[DFT (PBEsol)] La3AlS6 (P3m1): volume = 23.6 A^3/atom
[DFT (r2SCAN)] BaAg2TiS4 (I222): C11 = 79.6 GPa, C12 = 37.2 GPa, C13 = 31.4 GPa, C22 = 51.5 GPa, C23 = 25.3 GPa, C33 = 60.6 GPa
[DFT (r2SCAN)] Li2CdSn (F-43m): E_f = -0.36 eV atom⁻¹
[rVV10] VMo3SSe7 (P3m1): calculated band gap = 0.00 eV